{"compound": "Au1 Fe2 Ni9", "space_group": "P4/mmm", "method": "r2SCAN", "total magnetic moment per formula unit [μB]": 12.49}
{"compound": "Cu2MgO4", "space_group": "P2/c", "method": "LDA", "total magnetic moment per formula unit [μB]": 0.00}
{"compound": "Cu1 F6 Mn3 O2", "space_group": "P21/c", "method": "PBE+U", "remark": "another spin order may be lower", "total magnetic moment per formula unit [μB]": 13.73}
{"compound": "Ag1 Ga1 S1 Te1", "space_group": "I212121", "method": "r²SCAN+rVV10", "total magnetic moment per formula unit [μB]": 0.00}
{"compound": "CeNiTl", "space_group": "P-62m", "method": "PBEsol", "total magnetic moment per formula unit [μB]": 0.00}
{"compound": "Zr3MnO", "space_group": "Pm-3m", "method": "AM05+SOC", "remark": "another spin order may be lower", "total magnetic moment per formula unit [μB]": 2.85}
{"compound": "Co1 Ni1", "space_group": "Pm-3m", "method": "LAK", "total magnetic moment per formula unit [μB]": 2.70}
{"compound": "Ag1 I1 O4", "space_group": "I-42m", "method": "r²SCAN+rVV10", "total magnetic moment per formula unit [μB]": 0.00}